[r2SCAN+rVV10] Bi3Te4 (#65): free-carrier plasma energy without interband screening = 5.29 eV, minimum unscreened plasma energy over polarizations = 5.03 eV, energy of the lowest plasmon mode = 1.01 eV, energy width of the transparent range above the plasmon = 0.00 eV, LSPR quality factor −ε′/ε″ (λ = 633 nm) = 0.17, solar-weighted absorptance of an optically thick sample = 37 %
[r²SCAN] Sn2Zn (#225): free-carrier plasma energy without interband screening = 7.92 eV, energy of the lowest plasmon mode = 13.13 eV, LSPR quality factor −ε′/ε″ (λ = 633 nm) = 3.9, solar-weighted absorptance of an optically thick sample = 12 %, T_vis of a 10 nm film = 28 %, mean imaginary part of the interband dielectric function from 800 to 2500 nm = 44
[r²SCAN] Mg2Zn11 (Pm-3): free-carrier plasma energy without interband screening = 4.20 eV, energy of the lowest plasmon mode = 12.42 eV, LSPR quality factor −ε′/ε″ (λ = 633 nm) = 0.30, solar-weighted absorptance of an optically thick sample = 26 %, T_vis of a 10 nm film = 6 %, mean imaginary part of the interband dielectric function from 800 to 2500 nm = 70
[r²SCAN] CaRh2In2 (P4/mbm): free-carrier plasma energy without interband screening = 4.43 eV, minimum unscreened plasma energy over polarizations = 3.75 eV, energy of the lowest plasmon mode = 11.83 eV, LSPR quality factor −ε′/ε″ (λ = 633 nm) = 0.19, solar-weighted absorptance of an optically thick sample = 46 %, T_vis of a 10 nm film = 38 %
[r²SCAN] NiErC2 (#38): free-carrier plasma energy without interband screening = 3.30 eV, minimum unscreened plasma energy over polarizations = 1.91 eV, energy of the lowest plasmon mode = 16.89 eV, onset of interband transitions = 0.45 eV, solar-weighted absorptance of an optically thick sample = 57 %, T_vis of a 10 nm film = 32 %
[r²SCAN] Al3NiLa (#62): free-carrier plasma energy without interband screening = 3.18 eV, minimum unscreened plasma energy over polarizations = 2.23 eV, energy of the lowest plasmon mode = 14.13 eV, solar-weighted absorptance of an optically thick sample = 43 %, T_vis of a 10 nm film = 20 %, bandwidth of hyperbolic dispersion = 0.00 eV
[r²SCAN] BaAu2ZnGa (I-4m2): free-carrier plasma energy without interband screening = 4.69 eV, minimum unscreened plasma energy over polarizations = 3.33 eV, energy of the lowest plasmon mode = 9.69 eV, LSPR quality factor −ε′/ε″ (λ = 633 nm) = 0.48, solar-weighted absorptance of an optically thick sample = 35 %, T_vis of a 10 nm film = 24 %
[r²SCAN] Zn2AgCa3 (#123): free-carrier plasma energy without interband screening = 5.84 eV, energy of the lowest plasmon mode = 7.13 eV, LSPR quality factor −ε′/ε″ (λ = 633 nm) = 1.0, solar-weighted absorptance of an optically thick sample = 28 %, T_vis of a 10 nm film = 51 %, bandwidth of hyperbolic dispersion = 0.00 eV
[r²SCAN] RhLaGe3 (#107): free-carrier plasma energy without interband screening = 4.05 eV, minimum unscreened plasma energy over polarizations = 3.99 eV, energy of the lowest plasmon mode = 15.64 eV, solar-weighted absorptance of an optically thick sample = 44 %, T_vis of a 10 nm film = 21 %, bandwidth of hyperbolic dispersion = 0.00 eV
[r²SCAN] ZrY3O (#221): free-carrier plasma energy without interband screening = 2.37 eV, energy of the lowest plasmon mode = 8.22 eV, LSPR quality factor −ε′/ε″ (λ = 633 nm) = 0.15, solar-weighted absorptance of an optically thick sample = 46 %, T_vis of a 10 nm film = 33 %, mean imaginary part of the interband dielectric function from 800 to 2500 nm = 30
[r²SCAN] Re3La2B7 (#54): free-carrier plasma energy without interband screening = 1.46 eV, minimum unscreened plasma energy over polarizations = 1.34 eV, energy of the lowest plasmon mode = 17.66 eV, solar-weighted absorptance of an optically thick sample = 49 %, T_vis of a 10 nm film = 23 %, bandwidth of hyperbolic dispersion = 0.00 eV
[r²SCAN] Sc2NiPd (P4/mmm): free-carrier plasma energy without interband screening = 6.54 eV, energy of the lowest plasmon mode = 11.99 eV, LSPR quality factor −ε′/ε″ (λ = 633 nm) = 0.24, solar-weighted absorptance of an optically thick sample = 40 %, T_vis of a 10 nm film = 46 %, bandwidth of hyperbolic dispersion = 0.00 eV